DFT results

A defect pair of a lanthanum vacancy and aluminum-site silicon in rhombohedral perovskite LAO was studied in HSE06, where its μ_spin(q = -1) equals 1 μB and its μ_spin(q = -2) equals 0 μB.